Computed values

Ni9ZnSb2 (I4/mmm), I4/mmm order with 56% unlike pairs by r²SCAN+rVV10 (remark: doubtful: it includes the strain energy of another functional's geometry) => E_f -0.13 eV per atom
Sc₆SnBi₂Te₃ (C2/m, No. 12) by r²SCAN+rVV10 => E_f -1.08 eV per atom
ScRu2Ga (Fm-3m) by r2SCAN => E_f -0.46 eV per atom
BeTe (beryllium telluride) (P6₃mc, No. 186) by r²SCAN+rVV10 => E_f -0.46 eV per atom
C12H14N2O (P21) by r²SCAN+rVV10 => E_f -0.11 eV per atom
YPtInAl4 (P4/mmm) by MS-B86bl => E_f -0.62 eV per atom
Nb₂Au (I4/mcm, No. 140) by MACE-MPA-0 (machine-learned potential) => E_f 0.10 eV per atom
SnSiTe₃ (P-31m, No. 162) by BEEF-vdW => E_f -0.16 eV per atom
LiPd₆Al (Fm-3m, No. 225) by r2SCAN => E_f -0.44 eV per atom
Rb₆PtGe₂O₂S₆ (P-1, No. 2) by r2SCAN => E_f -1.28 eV per atom
PtNi₁₂Sb₃ (P4/mmm, No. 123) by MACE-MPA-0 (machine-learned potential) => E_f -0.12 eV per atom
La₅Si₃ (I4/mcm, No. 140) by rev-vdW-DF2 => E_f -0.62 eV per atom
W3TaS6Te2 (Imm2) by rev-vdW-DF2 (remark: doubtful: it includes the strain energy of another functional's geometry) => E_f -0.83 eV per atom
CBrN (P4/nmm, No. 129) by PET-MAD-S 1.6+D3(BJ) (machine-learned potential) => E_f 0.37 eV per atom; vs measured: CBrN (Pmmn): formation enthalpy = 32.5 kcal/mol, or 0.47 eV/atom (298 K, alkaline hydrolysis calorimetry)
Ba2BiInSe5 (Cmc21) by PBE => E_f -1.24 eV per atom
C₇H₅BrO₂ (C2/c, No. 15) by r²SCAN+rVV10 => E_f -0.27 eV per atom